Simulation summary

Crystal & Symmetry & Case & experimental value & Method & Remark & Result \\
\hline
Cu$_2$ZnSiSe$_3$S & Pmn2$_1$ & random substitutional alloy & - & HSE & - & energy gap E$_g$ from the VBM to the CB valley at k ≈ (0, 0, 0.4) 2.28 eV \\
Na$_2$TaCl$_6$ & P2$_1$/c & - & - & r²SCAN+rVV10 & - & Ta atomic magnetic moment μ(Ta) 0.55 μ_B \\
LaYRuCu & F-43m & - & - & r²SCAN & - & closest La–Cu contact distance 3.04 Å; closest Y–Ru contact distance 3.04 Å \\
OsS$_2$Cl$_{12}$ & C2/m & lattice parameters set to OsS$_2$Br$_{12}$ values & - & vdW-DF-C09 & - & magnetization M 0.1 μ_B/atom \\
non-crystalline SiO$_2$-B$_2$O$_3$-Al$_2$O$_3$ (molar ratio 54:24.1:21.9) & - & - & - & r²SCAN+rVV10 & a learned potential made the glass & average Z*(Al) 2.71 e; average Z*(B) 2.22 e; average Z*(O) -1.61 e; average Z*(Si) 3.19 e \\
K$_2$PbUS$_4$ & P2/m & - & - & r²SCAN+rVV10 shifted to the HSE06 gap & - & static refractive index n(0) 2.25; electronic part of the relative permittivity (ε$_{el}$) 5.06; optical constant n at 589 nm 2.36; long-wavelength birefringence 0.200; Δn at 589 nm 0.272; direct optical absorption onset E$_{onset}$ at 1 μm⁻¹ 2.71 eV \\
Ag$_2$GeS$_3$ & Cc & (010) biaxial strain, ε = +1% & - & GGA-PBEsol & - & lowest q = 0 optical phonon frequency ν$_{opt}$ (minus sign if imaginary) 25.82 cm^-1 \\
AgBO$_2$ (silver metaborate) & C2/m & - & - & r²SCAN & - & mean atoms-in-molecules (AIM) basin volume for Ag 21.0 Å^3; mean atoms-in-molecules (AIM) basin volume for B 1.2 Å^3; mean atoms-in-molecules (AIM) basin volume for O 13.4 Å^3 \\
La2PdAgZn4 & Amm2 & - & - & r²SCAN & - & ρ × λ (worst axis) 25.0 ×10⁻¹⁶ Ω m² \\
FeRh5Ga4 & P4/mmm & - & - & Meep, on r²SCAN & - & polarization extinction ratio (PER) of the wire grid at 365 nm 30.7 dB; optical transmission through the wire-grid polarizer (WGP) at 365 nm 66 % \\
MnFeSi & P3m1 & - & - & r²SCAN & - & Fermi-level density of states 0.32 per eV per atom \\
AlAs (aluminium arsenide) & P4$_2$/mnm & - & AlAs (F-43m): shear modulus = 44 GPa, Young's modulus = 116 GPa; AlAs (sphalerite, F-43m): microindentation hardness = 5 GPa (50 g load); AlAs (zincblende, F-43m): Poisson's ratio = 0.3 & r²SCAN & - & shear modulus (VRH average) 23.21 GPa; aggregate Young's modulus Y (VRH) 62.68 GPa; energy relative to zinc blende 73.33 meV/atom; Voigt-Reuss-Hill Poisson ratio ν$_{VRH}$ 0.350; hardness (Vickers, empirical estimate) 3.505 GPa \\